Ni6CuGe (P-6m2, #187); N12 (remark: another spin order may be lower); magnetic moment per formula unit: 1.12 μB
Cs2PtTe3 (C2/m, #12); optB86b-vdW; magnetic moment per formula unit: 0.00 μB
KTlO (R3m); r²SCAN+rVV10; magnetic moment: 0.00 μB/formula unit
InPuSn2Cl8 (P-1, #2); r²SCAN+rVV10; magnetic moment: 5.00 μB per formula unit
Mn2ZrTiO6 (R3, #146); optB86b-vdW+U (remark: not the ground state); magnetic moment: 10.0 μB/formula unit
La3Ni (Cmcm, #63); r2SCAN; magnetic moment per formula unit: 0.07 μB
RbZr3Te2 (P4/nmm, #129); rev-vdW-DF2; total spin moment: 0.00 μB/formula unit
Li4TaNb3O12 (R3); HSE06; magnetic moment per formula unit: 0.00 μB